Computed values

## monoclinic Pd$_{3}$TeS$_{3}$Se$_{2}$ (Cm)
MACE-MPA-0 (machine-learned potential) results
volume of the unit cell: 366.9 Å³
number of atoms in the cell: 18

## monoclinic ZrIrTe$_{4}$ (P2/m)
r²SCAN+rVV10 results
unit-cell volume (6 atoms): 169.1 Å³

## orthorhombic TlBO$_{3}$ (Pnma)
r²SCAN+rVV10 results
unit cell volume: 234.0 Å³
number of atoms in the cell: 20

## clausthalite (PbSe)
DFT-LDA results
unit cell volume: 219.6 Å³
number of atoms in the cell: 8

## trigonal CeLi$_{2}$N$_{2}$ (P$\bar{3}$m1)
GGA-PBEsol results
unit cell volume (Z = 1): 59.17 Å³

## BaCaTi2O6 (R3)
r2SCAN meta-GGA results
volume of the unit cell (hexagonal axes): 730.8 Å³
number of formula units Z: 6

## hexagonal V$_{2}$Li$_{3}$B$_{6}$ (P$\bar{6}$m2)
r2SCAN meta-GGA results
unit cell volume (Z = 1): 113.7 Å³

## cubic PtO$_{2}$ (Fm$\bar{3}$m)
SevenNet-l3i5 (machine-learned potential) results
cell volume: 113.9 Å³
number of formula units Z: 4

## Ti3Pt2Ga (P4/mmm)
r2SCAN meta-GGA results
unit cell volume (6 atoms): 93.00 Å³
volume per atom: 15.50 Å³

## cubic Ti$_{2}$Cs$_{2}$O$_{5}$ (P$\bar{4}$3m)
r2SCAN meta-GGA results
cell volume V: 416.7 Å³
number of formula units Z: 2
volume per atom: 23.15 Å³

## tetragonal Zr$_{2}$YN$_{3}$ (I4/mmm)
HSE06 hybrid DFT results
unit cell volume (Z = 2): 151.5 Å³

## SrZrO2Te (P4mm)
r2SCAN meta-GGA results
cell volume: 107.7 Å³
number of formula units Z: 1

## rhombohedral RuW$_{4}$Ta$_{2}$ (R$\bar{3}$m)
r²SCAN+SOC results
cell volume V (hexagonal axes): 338.5 Å³
number of atoms in the cell: 21
volume per atom: 16.12 Å³

## Nb2TaCN2 (I4mm)
MACE-MPA-0 (machine-learned potential) results
unit-cell volume (12 atoms): 133.7 Å³

## cubic Zn$_{3}$CdS$_{4}$ (P$\bar{4}$3m)
r²SCAN+rVV10 results
conventional cell volume: 165.4 Å³
number of formula units Z: 1

## ScZrN (I-4m2)
r2SCAN meta-GGA results
volume of the unit cell (Z = 4): 194.4 Å³